Simulation summary

Within GGA-PBEsol, GdAu2Mg in Fm-3m is found to have a unit-cell volume (Z = 4) of 326.6 Å³.
Mg3CdS4 in P-43m was studied in r2SCAN meta-GGA, where its cell volume (8 atoms) equals 186.0 Å³ and its volume per atom equals 23.25 Å³.
HoAlSiO in P4/nmm was studied in r2SCAN meta-GGA, where its cell volume equals 137.4 Å³ and its number of formula units Z equals 2.
Within MACE-MPA-0 (machine-learned potential), BiTaSe4 in I41/a is found to have a conventional cell volume (24 atoms) of 689.7 Å³.
Y3N2 in R-3m was studied in r2SCAN+rVV10, where its unit cell volume (hexagonal axes, 15 atoms) equals 275.1 Å³ and its volume per atom equals 18.34 Å³.
Within r2SCAN+D3(BJ), Zr2SnS5Se in P3m1 is found to have a cell volume (9 atoms) of 209.2 Å³.
In4NSb3 in P3m1 was studied in HSE12+SOC, where its volume of the unit cell (Z = 1) equals 236.6 Å³.
Within GGA-PBEsol, HfPb2 in P4/nmm is found to have a unit cell volume (Z = 2) of 152.4 Å³.
Pb2ReO4F3 in P1 was studied in r2SCAN+rVV10, where its unit cell volume equals 301.6 Å³, its number of atoms in the cell equals 20 and its volume per atom equals 15.08 Å³.
Within HSE06 hybrid DFT, β-LiGaO2 is found to have a cell volume V (Z = 4) of 172.5 Å³ and a volume per atom of 10.78 Å³.
Within optB88-vdW, AuClF in C2/c is found to have a unit cell volume of 241.8 Å³ and a number of formula units Z of 4.
Sc4Te3SeCl4 in Fmm2 was studied in rev-vdW-DF2, where its unit cell volume equals 1318 Å³ and its number of formula units Z equals 4.
Within HSE06 hybrid DFT, AgTeS2 in Pmn21 is found to have a unit cell volume (Z = 2) of 200.2 Å³ and a volume per atom of 25.03 Å³.
COTe in R3m was studied in DFT-LDA, where its unit cell volume (hexagonal axes, Z = 3) equals 210.7 Å³.
Within r2SCAN meta-GGA, NbMoSi4 in Cmmm is found to have a unit cell volume of 167.8 Å³ and a number of formula units Z of 2.
ScI3 in R-3 was studied in r2SCAN+rVV10, where its unit cell volume (hexagonal axes) equals 909.1 Å³ and its number of formula units Z equals 6.
Ba2ZrTiO6 in P4/mmm was studied in SevenNet-0 (machine-learned potential), where its cell volume (10 atoms) equals 142.5 Å³ and its volume per atom equals 14.25 Å³.
Ba3GeAlSn2 in Imm2 was studied in GGA-PBEsol, where its cell volume V (Z = 2) equals 469.6 Å³.
Ba2SiGeO6 in P21 was studied in GGA-PBEsol, where its volume of the conventional unit cell equals 326.4 Å³ and its number of atoms in the cell equals 20.
Within HSE06 hybrid DFT, V3(PO4)2 in R-3m is found to have a conventional cell volume (hexagonal axes) of 400.1 Å³ and a number of atoms in the cell of 39.
CaSb2O6 in C2/m was studied in MACE-MPA-0 (machine-learned potential), where its conventional cell volume equals 261.6 Å³ and its number of atoms in the cell equals 18.
Within HSE06 hybrid DFT, TiNb5 in P-6m2 is found to have a unit cell volume of 108.3 Å³ and a number of atoms in the cell of 6.
C5H6OS2 in P21/c was studied in r2SCAN+rVV10, where its cell volume V (56 atoms) equals 605.9 Å³.
Bi3InSb2Te9 in Cm was studied in rVV10, where its unit cell volume (Z = 2) equals 1047 Å³.
Within GGA-PBEsol, MgCd2O3 in P-3m1 is found to have a volume of the conventional unit cell (6 atoms) of 70.90 Å³.
LaAgGaIn in F-43m was studied in vdW-DF3-opt2, where its unit-cell volume equals 368.8 Å³ and its number of atoms in the cell equals 16.
La5Pt2O12 in C2/m was studied in r2SCAN meta-GGA, where its volume of the conventional unit cell equals 587.5 Å³ and its number of atoms in the cell equals 38.
Within r2SCAN meta-GGA, Dy5Ge3B in P63/mcm is found to have a cell volume of 406.6 Å³, a number of formula units Z of 2 and a volume per atom of 22.59 Å³.
Within SevenNet-l3i5 (machine-learned potential), SrAgPdSi2 in I-4m2 is found to have a unit cell volume of 195.3 Å³ and a number of formula units Z of 2.
Within r2SCAN meta-GGA, Hf4NiP in I422 is found to have a conventional cell volume (12 atoms) of 212.9 Å³.
Within r2SCAN meta-GGA, MoWS3 in Pm is found to have a cell volume V (10 atoms) of 167.2 Å³.
Within r2SCAN+U+rVV10, CrOBr in Pmmn is found to have a conventional cell volume (6 atoms) of 104.4 Å³.